Calculated properties

At the HSE06 level, Si on Ga's site in Cu3Ga3Te4Se2 (C2) (site 4c at 0.12 1.0 0.86) shows a (0/+) thermodynamic transition level above the valence band edge of 1.26 eV and a (0/+) thermodynamic transition level below the conduction band edge of 0.05 eV.

According to r²SCAN with HSE06 band edges, the Cl_O defect in columbite-type magnesium metavanadate (on the 8d position, fractional coordinates 0.1, 0.4, 0.05) (remark: further charges may be stable) has a (0/+) thermodynamic transition level above the valence band edge of 2.63 eV and a (0/+) thermodynamic transition level below the conduction band edge of 0.93 eV.

According to r²SCAN with HSE06 band edges, the N_S defect in CuAlGeS4 (I-4, tetragonal) has a (-/0) thermodynamic transition level above the valence band edge of 1.17 eV and a (-/0) thermodynamic transition level below the conduction band edge of 1.80 eV.

At the HSE06 level, the Mo_V defect in alpha-magnesium pyrovanadate (4e site (0.36, 0.74, 0.03)) (remark: further charges may be stable) shows a (0/+) thermodynamic transition level above the valence band edge of 3.77 eV and a (0/+) thermodynamic transition level below the conduction band edge of 1.02 eV.

According to r²SCAN+rVV10 with HSE06 band edges, the Pb_Bi defect in skippenite (Bi2TeSe2) (R-3m, rhombohedral) has a (-/0) thermodynamic transition level above the valence band edge of 0.00 eV and a (-/0) thermodynamic transition level below the conduction band edge of 1.19 eV.

At the HSE06 level, the Ru_i defect in melt-quenched amorphous Hf0.1667Si0.1667O0.6667 (averaged over sites) (remark: this method failed its lab check; a learned potential made the glass) shows a (2+/3+) thermodynamic transition level above the valence band edge of 1.65 eV, a (2+/3+) thermodynamic transition level below the conduction band edge of 4.29 eV, a (+/2+) thermodynamic transition level above the valence band edge of 3.04 eV, a (+/2+) thermodynamic transition level below the conduction band edge of 2.90 eV, a (0/+) thermodynamic transition level above the valence band edge of 3.73 eV and a (0/+) thermodynamic transition level below the conduction band edge of 2.21 eV.

At the r²SCAN with HSE06 band edges level, N vacancy in Ba(N3)2 (P21/m) (site 2e at 0.78 0.25 0.58) (remark: From another starting structure this defect rearranged the whole cell, so a lower form exists, its energies are upper limits, and its levels may be wrong) shows a (0/+) thermodynamic transition level above the valence band edge of 3.42 eV, a (0/+) thermodynamic transition level below the conduction band edge of 1.67 eV, a (-/0) thermodynamic transition level above the valence band edge of 4.72 eV and a (-/0) thermodynamic transition level below the conduction band edge of 0.37 eV.

According to HSE06, the V_Ag defect in ordered AgAlTe1.5Se0.5 (C2, monoclinic) has a (-/0) thermodynamic transition level above the valence band edge of 0.06 eV and a (-/0) thermodynamic transition level below the conduction band edge of 2.00 eV.

According to r²SCAN with HSE06 band edges, the Si_Sb defect in Sr2YSbO6 (P21/c, monoclinic) (remark: further charges may be stable) has a (-/0) thermodynamic transition level above the valence band edge of 1.65 eV and a (-/0) thermodynamic transition level below the conduction band edge of 4.12 eV.

At the DD-RSH-CAM level, the Pb_Bi defect in Bi2Si3O9 (P63/m, hexagonal) shows a (0/+) thermodynamic transition level above the valence band edge of 1.45 eV, a (0/+) thermodynamic transition level below the conduction band edge of 5.19 eV, a (-/0) thermodynamic transition level above the valence band edge of 1.95 eV and a (-/0) thermodynamic transition level below the conduction band edge of 4.68 eV.

At the DD-RSH-CAM level, the C_O defect in dysprosia (P-3m1, trigonal) (at (0, 0, 0), Wyckoff 1a) (remark: further charges may be stable; 4f levels left out) shows a (-/0) thermodynamic transition level above the valence band edge of 3.66 eV, a (-/0) thermodynamic transition level below the conduction band edge of 3.30 eV, a (2-/-) thermodynamic transition level above the valence band edge of 4.37 eV and a (2-/-) thermodynamic transition level below the conduction band edge of 2.58 eV.

At the HSE06 level, N on O's site in Rb2Li2SiO4 (P-1) (site 2i at 0.14 0.36 0.61) shows a (+/2+) thermodynamic transition level above the valence band edge of 0.41 eV, a (+/2+) thermodynamic transition level below the conduction band edge of 5.32 eV, a (0/+) thermodynamic transition level above the valence band edge of 1.00 eV, a (0/+) thermodynamic transition level below the conduction band edge of 4.73 eV, a (-/0) thermodynamic transition level above the valence band edge of 2.85 eV and a (-/0) thermodynamic transition level below the conduction band edge of 2.88 eV.

At the HSE06 level, the Y_Hf-F_O associate in hafnia (Pca21, orthorhombic) shows a (0/+) thermodynamic transition level above the valence band edge of 0.43 eV, a (0/+) thermodynamic transition level below the conduction band edge of 5.66 eV, a (2-/0) thermodynamic transition level above the valence band edge of 5.63 eV and a (2-/0) thermodynamic transition level below the conduction band edge of 0.45 eV.

According to r²SCAN, interstitial Cu in amorphous MgAl2O4 (mean over sites) (remark: the same calculation in HSE06 failed its lab check; a learned potential made the glass) has a (2+/3+) thermodynamic transition level above the valence band edge of -0.74 eV, a (+/2+) thermodynamic transition level above the valence band edge of 0.98 eV, a (0/+) thermodynamic transition level above the valence band edge of 3.63 eV, a (-/0) thermodynamic transition level above the valence band edge of 3.18 eV and a (-/+) thermodynamic transition level above the valence band edge of 3.40 eV.

According to HSE06, F on O's site in Bi25GaO39 (P1) (site 1a at 0.97 0.59 0.1) has a (-/+) thermodynamic transition level above the valence band edge of 3.10 eV and a (-/+) thermodynamic transition level below the conduction band edge of 0.32 eV.

According to r²SCAN with HSE06 band edges, the Ho_i defect in M-holmium tantalate (remark: 4f levels left out) has a (3-/2-) thermodynamic transition level above the valence band edge of 5.31 eV and a (3-/2-) thermodynamic transition level below the conduction band edge of 0.41 eV.

According to PBE0, the Zr_Al-Si_Al associate in α-aluminum oxide (remark: some electrons of Si_Al–Zr_Al(-3) may be the host's own; some electrons of Si_Al–Zr_Al(-4) may be the host's own) has a (4-/3-) thermodynamic transition level above the valence band edge of 8.11 eV.

At the r²SCAN with HSE06 band edges level, the Cl_O defect in Bi2S6O21 (P-1, triclinic) (lattice site 2i, frac. coords [0.23, 0.7, 0.03]) shows a (-/+) thermodynamic transition level above the valence band edge of 3.13 eV and a (-/+) thermodynamic transition level below the conduction band edge of 2.83 eV.

At the HSE06 level, the Ge_P defect in barium phosphide (BaP8) (P-1, triclinic) (lattice site 2i, frac. coords [0.1, 0.73, 0.96]) shows a (0/+) thermodynamic transition level above the valence band edge of 0.25 eV, a (0/+) thermodynamic transition level below the conduction band edge of 1.19 eV, a (-/0) thermodynamic transition level above the valence band edge of 0.37 eV and a (-/0) thermodynamic transition level below the conduction band edge of 1.07 eV.

According to DD-RSH-CAM, P vacancy in K2Mg2AsP (P4mm) has a (2+/3+) thermodynamic transition level above the valence band edge of 0.10 eV, a (2+/3+) thermodynamic transition level below the conduction band edge of 2.59 eV, a (+/2+) thermodynamic transition level above the valence band edge of 0.76 eV, a (+/2+) thermodynamic transition level below the conduction band edge of 1.93 eV, a (0/+) thermodynamic transition level above the valence band edge of 2.26 eV and a (0/+) thermodynamic transition level below the conduction band edge of 0.43 eV.

According to r²SCAN+rVV10 with HSE06 band edges, the In_Sn defect in strontium tin sulfide (SrSn3S4) (Pm, monoclinic) (1b site (0.72, 0.5, 0.24)) (remark: further charges may be stable) has a (-/+) thermodynamic transition level above the valence band edge of 0.10 eV and a (-/+) thermodynamic transition level below the conduction band edge of 0.98 eV.

At the HSE06 level, the Cl_S defect in cesium tetrathioarsenate (Pnma, orthorhombic) (Wyckoff position 4c at (0.21, 0.25, 0.75)) shows a (0/+) thermodynamic transition level above the valence band edge of 1.63 eV, a (0/+) thermodynamic transition level below the conduction band edge of 1.85 eV, a (-/0) thermodynamic transition level above the valence band edge of 2.04 eV and a (-/0) thermodynamic transition level below the conduction band edge of 1.44 eV.

At the r²SCAN+rVV10 with HSE06 band edges level, the Hf_i defect in ordered Hf0.75Zr0.25S2 (R-3m, rhombohedral) (remark: further charges may be stable) shows a (2+/3+) thermodynamic transition level above the valence band edge of 1.19 eV, a (2+/3+) thermodynamic transition level below the conduction band edge of 0.51 eV, a (+/2+) thermodynamic transition level above the valence band edge of 1.37 eV and a (+/2+) thermodynamic transition level below the conduction band edge of 0.33 eV.

At the PBE0 level, the Ti_Mg-Li_Mg associate in magnesium oxide (Fm-3m, cubic) shows a (0/+) thermodynamic transition level above the valence band edge of 3.91 eV and a (-/0) thermodynamic transition level above the valence band edge of 5.79 eV.

According to r²SCAN+rVV10 with HSE06 band edges, the Al_Mg defect in ordered Mg0.5Cd0.5SnAs2 (I-4, tetragonal) (remark: further charges may be stable) has a (0/+) thermodynamic transition level above the valence band edge of 0.83 eV and a (0/+) thermodynamic transition level below the conduction band edge of 0.01 eV.

At the HSE06 level, interstitial Si in 24R-SiC (R3m) (remark: further charges may be stable) shows a (2+/4+) thermodynamic transition level above the valence band edge of 1.07 eV and a (2+/4+) thermodynamic transition level below the conduction band edge of 1.54 eV.

According to HSE06, Nb on Cu's site in CuNbO3 (C2/m) (site 4g at 0 0.15 0) (remark: further charges may be stable) has a (3+/4+) thermodynamic transition level above the valence band edge of 0.19 eV, a (3+/4+) thermodynamic transition level below the conduction band edge of 2.02 eV, a (2+/3+) thermodynamic transition level above the valence band edge of 1.41 eV and a (2+/3+) thermodynamic transition level below the conduction band edge of 0.79 eV.

At the HSE06 level, Y on Cd's site in AgCd2InSe4 (I-42m) shows a (0/+) thermodynamic transition level above the valence band edge of 1.18 eV and a (0/+) thermodynamic transition level below the conduction band edge of 0.01 eV.

At the HSE06 level, the Mg_In defect in indium gallium arsenide (InGa2As3) (Cc, monoclinic) shows a (-/0) thermodynamic transition level above the valence band edge of 0.02 eV and a (-/0) thermodynamic transition level below the conduction band edge of 0.99 eV.

At the r²SCAN with HSE06 band edges level, the V_Cu defect in Ag3Cu3P2S8 (P1, triclinic) (at (0.49, 0.86, 0.75), Wyckoff 1a) shows a (-/0) thermodynamic transition level above the valence band edge of 0.13 eV and a (-/0) thermodynamic transition level below the conduction band edge of 2.20 eV.

At the DD-RSH-CAM level, interstitial H in YOF (P21/c) shows a (-/+) thermodynamic transition level above the valence band edge of 5.37 eV and a (-/+) thermodynamic transition level below the conduction band edge of 3.23 eV.

According to r²SCAN with HSE06 band edges, the S_P defect in palladium diphosphide (C2/c, monoclinic) (remark: further charges may be stable) has a (0/+) thermodynamic transition level above the valence band edge of 0.99 eV and a (0/+) thermodynamic transition level below the conduction band edge of 0.01 eV.